Simulation summary

The (010) surface of EuH2 [Pnma] (3.6 Å film) was studied in PBEsol, where its extent of the slab's atomic coordinates along the surface normal equals 2.497 angstrom and its minimum interatomic distance equals 2.354 angstrom.